According to HSE06, chlorine at the oxygen position neighboring nitrogen at the oxygen position (ClO–NO) in corundum (aluminum oxide) has a metastable transition level above valence band (+3/+2) of 0.60 eV and a metastable transition level below conduction band (+3/+2) of 7.51 eV.
According to r2SCAN, carbon at the oxygen position neighboring chlorine at the oxygen position (CO–ClO) in monoclinic gallium(III) oxide (remark: C_O–Cl_O(+5) may not be converged; the host may rearrange around C_O–Cl_O(+5)) has a metastable transition level above valence band (+5/+4) of 1.03 eV.
At the r2SCAN level, hafnium at the zirconium position neighboring an oxygen self-interstitial (Hf<sub>Zr</sub>–O<sub>i</sub>) in monoclinic zirconium dioxide (P2<sub>1</sub>/c) shows a metastable transition level above valence band (+2/+1) of 0.16 eV, a metastable transition level above valence band (+1/0) of 0.34 eV, a metastable transition level above valence band (0/-1) of 1.97 eV and a metastable transition level above valence band (-1/-2) of 1.32 eV.
At the HSE06 level, Zr on La's site next to a vacancy of La in hexagonal La2O3 (P-3m1) shows a metastable transition level above valence band (-1/-2) of 1.05 eV and a metastable transition level below conduction band (-1/-2) of 4.26 eV.
At the r2SCAN level, oxygen at the nitrogen position neighboring tin at the gallium position (ON–SnGa) in alpha-gallium(III) nitride shows a metastable transition level above valence band (+2/+1) of 1.92 eV and a metastable transition level above valence band (+1/0) of 1.83 eV.
At the HSE06 level, Zr on Si's site next to a vacancy of O in alpha-quartz SiO2 (P3221) (remark: Zr_Si–v_O(+2) may not be converged) shows a metastable transition level above valence band (+2/+1) of 3.90 eV and a metastable transition level below conduction band (+2/+1) of 3.88 eV.